First-principles data

Formula, Space group, Functional, Result
Ge2 O6 Sn1, Ima2, hybrid DFT (HSE06), cell volume V 527.4 Å³; number of atoms in the cell 36
Mo2 Ni1 Ru1, Pmm2, OFR2, cell volume V (4 atoms) 54.74 Å³